LiZr2(PO4)3 (R-3c) / r²SCAN shifted to the HSE06 gap / photon energy at which the direct absorption coefficient reaches 1 μm⁻¹ 6.53 eV / theoretical optical absorption onset relative to Eg 0.39 eV / photon energy at which the direct absorption coefficient reaches 10 μm⁻¹ 6.67 eV / direct absorption coefficient at 589 nm 0.00 per μm / ideal solar cell efficiency η (thickness L = 0.5 μm, direct absorption) 0.0 %